{"formula": "Ag", "source": "experimental", "Sommerfeld coefficient [mJ/(mol K²)]": 0.647}
{"formula": "Cu", "source": "experimental", "Sommerfeld coefficient [mJ/(mol K²)]": 0.745}
{"formula": "USnPd (P63/mmc, CaIn2 type)", "source": "experimental", "Sommerfeld coefficient [mJ/(mol K²)]": 4.29}
{"formula": "Ag", "source": "experimental", "Sommerfeld coefficient [mJ/(mol K²)]": 0.659}
{"formula": "YbAlB4 (β)", "source": "experimental", "Sommerfeld coefficient [mJ/(mol K²)]": 300}
{"formula": "URu1.2Re0.8Si2 (I4/mmm, ThCr2Si2 type)", "source": "experimental", "Sommerfeld coefficient [mJ/(mol K²)]": 117}
{"formula": "Cd (normal state)", "source": "experimental", "Sommerfeld coefficient [mJ/(mol K²)]": 0.711}
{"formula": "CeSi1.85 (tetragonal, extrapolated from above magnetic ordering at 1 K, fit with T^3 ln T term)", "source": "experimental", "Sommerfeld coefficient [mJ/(mol K²)]": 269.6}